DFT results

[r2SCANh] B₂GaH₃O₁₄Zn₈ (C2, No. 5): unit cell volume (56 atoms) = 681.5 Å³
[r2SCAN+rVV10] cesium neptunyl(VI) tetrachloride (Cs₂NpO₂Cl₄) (I4/mmm, No. 139): unit cell volume (18 atoms) = 532.1 Å³
[r²SCAN] LiSbYb (Pnma, No. 62): unit cell volume (Z = 4) = 284.0 Å³
[rVV10] BrDyI (P2₁/m, No. 11): unit cell volume = 218.4 Å³, number of atoms in the cell = 6, volume per atom = 36.41 Å³
[r2SCAN+rVV10] Ta5S8 (C2/m): unit cell volume (26 atoms) = 467.2 Å³
[r2SCAN+rVV10] HSeZr (P-6m2, No. 187): unit cell volume (Z = 1) = 42.48 Å³, volume per atom = 14.16 Å³
[GGA-PBE] B2 HfRu (Pm-3m, No. 221): unit cell volume (2 atoms) = 34.26 Å³
[PET-OMat-S+D3(BJ) (machine-learned potential)] P2Se3 (C2/m): unit cell volume (Z = 4) = 428.2 Å³
[r²SCAN] Ga₄V₂Zr (I4/mmm, No. 139): unit cell volume = 217.3 Å³, number of formula units Z = 2
[r2SCANh] N₃ScW (R3c, No. 161): unit cell volume (hexagonal axes, 30 atoms) = 345.0 Å³, volume per atom = 11.50 Å³
[GGA-PBEsol] Al₂CoCu (P4/mmm, No. 123): unit cell volume = 48.55 Å³, number of atoms in the cell = 4
[SevenNet-0 (machine-learned potential)] CPTaV (P-6m2, No. 187): unit cell volume (4 atoms) = 62.61 Å³, volume per atom = 15.65 Å³
[r2SCAN+U+rVV10] Mn7As10O18Cl8 (P-1): unit cell volume (43 atoms) = 734.9 Å³
[GFN1-xTB (tight binding)] titanium(IV) oxide(B) (C2/m, No. 12): unit cell volume (24 atoms) = 253.7 Å³
[r2SCAN+rVV10] Fe2SBr2 (C2/m): unit cell volume = 208.2 Å³, number of formula units Z = 2, volume per atom = 20.82 Å³
[r²SCAN] AlMg₃Rh₄ (P4/mmm, No. 123): unit cell volume (8 atoms) = 114.5 Å³
[MACE-MPA-0 (machine-learned potential)] AuCuO₂ (R-3m, No. 166): unit cell volume (hexagonal axes) = 175.1 Å³, number of formula units Z = 3
[LDA] CsNaPdSi₂ (P-6m2, No. 187): unit cell volume = 170.1 Å³, number of formula units Z = 1, volume per atom = 34.02 Å³
[rev-vdW-DF2] CdO₄Pb₂Zn (P4mm, No. 99): unit cell volume = 131.9 Å³, number of formula units Z = 1, volume per atom = 16.48 Å³
[MACE-MPA-0+D3(BJ) (machine-learned potential)] Ga2AlN3 (C2221): unit cell volume = 265.7 Å³, number of atoms in the cell = 24
[r²SCAN] LaZrAu2Ge2 (P-3m1): unit cell volume = 128.1 Å³, number of formula units Z = 1
[r2SCAN+U+rVV10] Cl₄CrNa (C2/c, No. 15): unit cell volume (24 atoms) = 566.9 Å³
[GGA-PBEsol] EuNi2In2 (C2/m): unit cell volume = 197.2 Å³, number of formula units Z = 2
[HSEsol] CdNaSb (P6₃/mmc, No. 194): unit cell volume = 166.1 Å³, number of atoms in the cell = 6
[MACE-MPA-0 (machine-learned potential)] strontium zincate (SrZnO₂) (Cmcm, No. 63): unit cell volume (Z = 4) = 229.0 Å³
[HSE] Co2GeO4 (Fd-3m): unit cell volume (56 atoms) = 576.8 Å³, volume per atom = 10.30 Å³
[HSE] BiInS₂ (R-3m, No. 166): unit cell volume (hexagonal axes, Z = 3) = 317.8 Å³, volume per atom = 26.48 Å³
[GGA-PBEsol] As₂Cr₂O₅Pb₃Sc₂ (I4/mmm, No. 139): unit cell volume (28 atoms) = 449.8 Å³, volume per atom = 16.06 Å³
[r²SCAN] InLaO₆Te (P-31c, No. 163): unit cell volume (Z = 2) = 259.6 Å³, volume per atom = 14.42 Å³
[r²SCAN] Nd₂Si₃Zn (Imm2, No. 44): unit cell volume (Z = 2) = 247.3 Å³
[HSE] Cu₂IrRe₂RhS₈ (I-42m, No. 121): unit cell volume = 1864 Å³, number of atoms in the cell = 112, volume per atom = 16.64 Å³
[r²SCAN] B₂Co₃Hf (P6/mmm, No. 191): unit cell volume = 60.18 Å³, number of atoms in the cell = 6